{"compound": "Cl2Mg", "space_group": "P4_2/mnm", "method": "PBE+D3", "cell volume V (6 atoms) [Å³]": 135.2}
{"compound": "Pb4S2SeTe", "space_group": "Pmmm", "method": "SevenNet-0 (machine-learned potential)", "unit cell volume [Å³]": 239.7, "number of formula units Z": 1}
{"compound": "Rh2V", "space_group": "I4/mmm", "method": "AM05", "volume of the conventional unit cell [Å³]": 79.40, "number of atoms in the cell": 6, "volume per atom [Å³]": 13.23}
{"compound": "Cd2Pb2Se5Sn", "space_group": "R-3m", "method": "SevenNet-0 (machine-learned potential)", "conventional cell volume (hexagonal axes, 30 atoms) [Å³]": 807.3}
{"compound": "Se4Te2Zr3", "space_group": "P-3m1", "method": "SCAN+rVV10", "cell volume V [Å³]": 247.6, "number of atoms in the cell": 9}
{"compound": "NiC2O4", "space_group": "P21/c", "method": "r2SCAN+U", "unit cell volume (14 atoms) [Å³]": 137.6, "volume per atom [Å³]": 9.830}
{"compound": "CaAl4", "space_group": "I4/mmm", "method": "PBEsol", "unit cell volume [Å³]": 206.8, "number of atoms in the cell": 10}
{"compound": "AuSn4P2", "space_group": "C2/m", "method": "rev-vdW-DF2", "volume of the conventional unit cell (Z = 2) [Å³]": 368.1}
{"compound": "Cs3CuF5", "space_group": "C2/c", "method": "r2SCAN", "unit cell volume [Å³]": 814.3, "number of formula units Z": 4}
{"compound": "Ca2Fe7P4", "space_group": "Pmn2_1", "method": "PBE", "cell volume V [Å³]": 362.4, "number of atoms in the cell": 26, "volume per atom [Å³]": 13.94}
{"compound": "C15 Zn2Zr", "method": "r2SCAN", "unit cell volume [Å³]": 397.7, "number of formula units Z": 8, "volume per atom [Å³]": 16.57}
{"compound": "HfNi4Zr", "space_group": "P-3m1", "method": "HSE06", "cell volume V (12 atoms) [Å³]": 163.7}